First-principles data

[GFN1-xTB (tight binding)] PtSe2 (Fd-3m): unit cell volume = 1063 Å³, number of atoms in the cell = 48
[r²SCAN-L] BeCd3Te4 (P-43m): unit cell volume (8 atoms) = 254.4 Å³
[r²SCAN] LuCu4In (F-43m, cubic): unit cell volume = 358.7 Å³, number of atoms in the cell = 24
[vdW-DF-cx] PtAuIn2 (P-3m1, trigonal): unit cell volume (Z = 1) = 84.56 Å³
[r²SCAN] La2InGaO6 (R-3, rhombohedral): unit cell volume (hexagonal axes) = 387.3 Å³, number of atoms in the cell = 30
[GGA-PBE] PbCd5Se5Te (Cm, monoclinic): unit cell volume (Z = 2) = 781.9 Å³, volume per atom = 32.58 Å³
[GGA-PBE] ZrHf5C3N3 (Cm, monoclinic): unit cell volume = 292.6 Å³, number of atoms in the cell = 24
[r²SCAN+rVV10] Ra2PbSe3 (Immm): unit cell volume = 429.8 Å³, number of atoms in the cell = 12, volume per atom = 35.82 Å³
[r²SCAN] Sc8Co2In (C2/m, monoclinic): unit cell volume = 473.7 Å³, number of formula units Z = 2
[MACE-MPA-0 (machine-learned potential)] MoFe3Si2 (P4/mmm, tetragonal): unit cell volume (6 atoms) = 66.04 Å³
[r²SCAN] AuIn2 (I4/mmm): unit cell volume (36 atoms) = 902.9 Å³, volume per atom = 25.08 Å³
[GGA-PBEsol] Ta2Co5NiAl4 (I4/mmm, tetragonal): unit cell volume (24 atoms) = 290.7 Å³